According to r²SCAN, tetragonal Cu₈O₇ (I4̄m2) has a DOS spin polarization at EF of -95 %.